DFT results

formula	space group	functional	worst-axis ρ<sub>0λ</sub> [×10⁻¹⁶ Ω m²]
TiPd<sub>8</sub>Al<sub>2</sub>	C2/m, #12	r2SCAN meta-GGA	20.1
CaRhIn<sub>4</sub>	Pmma, #51	r2SCAN meta-GGA	41.9
La3AuIn3Ge2	P-62m	r2SCAN meta-GGA	30.2
BaSrAu<sub>2</sub>	Amm2, #38	r2SCAN meta-GGA	27.1